Simulation summary

Compound & Space group & Case & Method & Remark & Result \\
\hline
YbLiSb & Pnma, no. 62 & - & r²SCAN & - & σ$_{abs}$/V for a small spherical nanoparticle in water at λ = 400–700 nm 5.3 μm²/μm³; σ$_{abs}$/V for a small spherical nanoparticle in water at λ = 700–1350 nm 4.2 μm²/μm³ \\
iron thiophosphate (FePS$_{3}$) & C2/m, no. 12 & - & HSE & - & theoretical band gap energy E$_{g}$ of the free-standing monolayer 2.75 eV \\
beta-dilithium sulfate & - & - & HSE & - & theoretical VBM–CBM gap 8.10 eV \\
polar orthorhombic hafnium dioxide & Pca2$_{1}$, no. 29 & Si atom occupying a Hf lattice site paired with a Sr atom occupying a Hf lattice site & HSE & the host may rearrange around Si_Hf–Sr_Hf(0) & metastable (0/-) charge transition level above the VBM 1.89 eV; metastable (0/-) charge transition level below the CBM 4.20 eV \\